| crystal | symmetry | system | functional | remark | result |
|---|---|---|---|---|---|
| Ce2PuSb2N2 | C2/m | - | DFT (r2SCAN) | - | net magnetic moment 0.00 μB/atom |
| Ba2MgAu | P3m1 | - | MACE-MPA-0 (machine-learned potential) | - | bulk modulus 12 GPa |
| MoRu3 | Pmmn | - | hybrid DFT (HSE06) | - | calculated band gap 0.00 eV |
| Rb2Cu2ThS4 | C2/m | - | DFT (r2SCAN) | - | mean electron effective mass 1.00 m_e |
| CHAgO2 | Pccn | - | r2SCAN+rVV10 shifted to the HSE06 gap | - | onset of direct absorption at 1 per μm 4.55 eV; calculated onset above band gap 0.31 eV; direct absorption at 589 nm 0.00 per μm; efficiency of an ideal solar cell 0.5 μm thick by direct absorption 0.0 % |
| 85.1ZnO–14.9In2O3 glass (mol%) | - | - | DFT (r2SCAN) | a learned potential made the glass | static dielectric constant 14.378 |
| LaCuGe2 | Cmcm | - | DFT (r2SCAN) | - | mean Bader charge (La) 1.52 e; mean Bader charge (Cu) -0.28 e; mean Bader charge (Ge) -0.62 e |
| Cu2ZrSe2S | C2/m | - | perturbation theory (r2SCAN) | - | electronic permittivity, as AMSET was given it 10.0 |
| Sc3HfBi4 | Cmmm | - | r2SCAN+rVV10 | - | bulk modulus 72 GPa |
| BaLuTe2H | P4/mmm | - | DFT (r2SCAN) | - | hole mass (harmonic mean over directions) 0.386 m_e; shear modulus (Hill average) 27.06 GPa; Young's modulus (Hill average) 67.25 GPa; elastic constant C11 110.8 GPa; elastic constant C12 25.31 GPa |
| tetradymite (Bi2Te2S) | R-3m | - | r2SCAN+rVV10 | - | bulk over shear modulus 1.65; longitudinal sound speed 2.74 km/s; transverse sound speed 1.58 km/s; mean sound speed 1.76 km/s; Debye temperature 165 K; minimum lattice thermal conductivity 0.33 W/(m K) |
| RbZn2(BO3)Cl2 | R32 | missing O atom | r2SCAN with HSE06 band edges | further charges may be stable | emission width at 300 K (electron capture at charge +2) 0.75 eV |
| BaLa2In2Se7 | Pbam | - | RPBE | - | formation energy -1.38 eV/atom |
| CaRhO3 | Cmcm | (011) surface, ending in 2 O over O | DFT (r2SCAN) | - | work function 5.35 eV |
| CH8N3O3P | P21 | - | r2SCAN+rVV10 | - | mean Bader basin volume (C) 4.5 Å³; mean Bader basin volume (H) 3.4 Å³; mean Bader basin volume (P) 3.8 Å³; mean Bader basin volume (O) 17.8 Å³; mean Bader basin volume (N) 17.5 Å³ |
| TiS3 | P21/m | - | r2SCAN+rVV10 and r2SCAN | - | electron Frohlich coupling 0.439; electron polaron binding 18 meV; electron polaron mass 0.96 m_e; hole Frohlich coupling 0.446; hole polaron binding 18 meV |
| iridium (Ir) | I4/mmm | substitutional Nb, 1-in-36 replacement | hybrid DFT (HSE06) | - | density of states within about 0.4 eV of the Fermi level 0.682 states/eV per atom |
| Sc2Pt on AlN(000-1) | - | - | DFT (r2SCAN) | - | interface energy 1.25 J/m² |
| Cs2InAlO4 | I-4 | - | hybrid DFT (HSE06) | - | calculated band gap 4.54 eV |
| Co2Zn3Si | Fd-3m | - | DFT (r2SCAN) | - | shear modulus 85.4 GPa; Young's modulus 216 GPa; Poisson ratio 0.27; density 7.73 g/cm³; hydrostatic bulk modulus 155 GPa; universal anisotropy index 0.00 |
| Ta5VW2 | I4/mmm | - | DFT (r2SCAN) | - | calculated band gap with spin-orbit coupling 0.00 eV |
| vanadium monophosphide (VP) | I41md | at the lattice parameters of WP | DFT (r2SCAN) | - | mean distance to the nearest neighbour 2.457 Å; mean distance from the V site to its 6 nearest neighbours 2.460 Å |
| Hg4BeSe5 | I-4 | missing Be atom | hybrid DFT (HSE06) | further charges may be stable | transition level above valence band (+2/0) 0.26 eV; transition level below conduction band (+2/0) 0.36 eV; transition level above valence band (0/-2) 0.48 eV; transition level below conduction band (0/-2) 0.14 eV |
| Mg3Rh2In | Cmmm | - | DFT (r2SCAN) | - | unscreened plasma energy of free electrons 4.73 eV; least unscreened plasma energy over polarisations 3.39 eV; lowest plasmon 13.52 eV; plasmonic quality −ε1/ε2 at 633 nm 0.24; sunlight absorbed by an opaque piece 42 %; daylight through a 10 nm film 36 % |